Calculated properties

Al3 As1 In4 P6 (R3m) by DFT (r2SCAN) → unit cell volume (hexagonal axes) 999.5 Å³, number of atoms in the cell 42
As1 Hf1 Mg1 P1 (P2/m) by hybrid DFT (HSE06) → volume of the unit cell 157.0 Å³, number of formula units Z 2
Mg2 S6 Sc1 Ta1 (Fm-3m) by DFT (PBEsol) → cell volume 887.1 Å³, number of formula units Z 4
Ni1 O2 Pd1 (R-3m) by DFT (LDA) → unit cell volume (hexagonal axes, Z = 3) 121.6 Å³